Computed values

CsAs$_2$Se$_3$ in No. 62, F$_{Se}$ center, Wyckoff position 8d at (0.12, 0.51, 0.34); r2SCAN+rVV10 with HSE06 band edges; unpaired electrons (charge +1) 0.00; unpaired electrons (charge 0) 1; unpaired electrons (charge -1) 0.00
CuMgInTe$_3$ in No. 8, Li$_{Mg}$ center; r2SCAN+rVV10 with HSE06 band edges; unpaired electrons (charge 0) 1; unpaired electrons (charge -1) 0.00
21R-SiC, Al$_{Si}$ center, on the 3a site, fractional coordinates 0, 0, 0.24; r2SCAN with HSE06 band edges (remark: further charges may be stable); unpaired electrons (charge 0) 1; unpaired electrons (charge -1) 0.00
La3AlO6 in Cmc21, Zr on La's site, site 8b at 0.19 0.39 0.04; r2SCAN with HSE06 band edges; unpaired electrons (charge +1) 0.00; unpaired electrons (charge 0) 1; unpaired electrons (charge -1) 0.00